Simulation summary

Calculations on Cs₂SrSb₄O₁₂ in No. 148 with r2SCAN+rVV10 yield a net moment per formula unit of 0.00 μB. Calculations on Mn₆ZnGe in No. 187 with AM05 (remark: another spin order may be lower) yield a net moment per formula unit of 5.99 μB. With DFT-r2SCAN, we obtain for TaIr in No. 221 a net moment per formula unit of 0.00 μB. With DFT-HSE06, we obtain for BaCaMn₄P₄ in No. 6 (remark: another spin order may be lower) a net moment per formula unit of 13.85 μB. Calculations on MgMnVTe₃ in No. 188 with DFT-r2SCAN yield a net moment per formula unit of 0.00 μB. With MS1, we obtain for Mn₄N in No. 221 a net moment per formula unit of 9.93 μB. Calculations on BaSnS2 in P21/c with r2SCAN+rVV10 yield a net moment per formula unit of 0.00 μB. Calculations on MoCo₃Ge₄ in No. 146 with WC (remark: another spin order may be lower) yield a net moment per formula unit of 0.99 μB. With HSEsol, we obtain for CuIn₅S₈ in No. 166 a net moment per formula unit of 0.00 μB. With r2SCAN+U, we obtain for CoRuO2(BO3) in P21/c a net moment per formula unit of 0.00 μB. With DFT-PBEsol, we obtain for Co₅Pd₂ in No. 12 (remark: another spin order may be lower) a net moment per formula unit of 9.15 μB. With DFT-PBEsol, we obtain for CaMgMn₂Bi₄ in No. 25 a net moment per formula unit of 0.00 μB. With r2SCAN+rVV10, we obtain for anti-CdI2-type Ti₂O a net moment per formula unit of 0.00 μB. Calculations on CoTeBr in No. 59 with rVV10 yield a net moment per formula unit of 0.09 μB. With SOGGA, we obtain for Ba4Ca2FeRuSe12 in C2/m (remark: another spin order may be lower) a net moment per formula unit of 4.00 μB. Calculations on RuNi₂Pt₂Pd in No. 119 with N12 yield a net moment per formula unit of 0.00 μB. Calculations on Pr5P4S in Immm with DFT-PBEsol (remark: another spin order may be lower) yield a net moment per formula unit of 10.25 μB. With DFT-r2SCAN, we obtain for ThAg₂In in No. 225 a net moment per formula unit of 0.00 μB. With r2SCAN+rVV10, we obtain for Cr₂S₃ in No. 60 a net moment per formula unit of 6.0 μB. With DFT-r2SCAN, we obtain for quaternary Heusler MnFeCoGa in No. 216 (remark: other calculations of this phase find no net moment) a net moment per formula unit of 6.60 μB. Calculations on alpha-WB in I41/amd with DFT (LDA) yield a net moment per formula unit of 0.00 μB. With DFT (LDA), we obtain for WCoIrRh in No. 119 (remark: another spin order may be lower) a net moment per formula unit of 1.42 μB. Calculations on Mo₅SiP₄ in No. 187 with DFT-r2SCAN yield a net moment per formula unit of 0.00 μB. Calculations on Mg₈Ti₄O₇N₅ in No. 12 with DFT-r2SCAN yield a net moment per formula unit of 0.00 μB.